DFT results

Calculations on orthorhombic Zr$_{4}$CuO$_{2}$ (space group Cmcm) with DFT-r2SCAN yield a r2SCAN superconducting gap anisotropy on the Fermi surface of 86 %, a coherence length ξ of the defect-free superconductor calculated with the r2SCAN functional of 216 nm, a r2SCAN London penetration depth λ$_{L}$ in the clean limit of 73 nm, a λ⟨ω²⟩ (r2SCAN) of 334 meV², a r2SCAN logarithmically averaged phonon energy ħω_log of 19.5 meV and a clean-limit depairing current density of 8.8 MA/cm².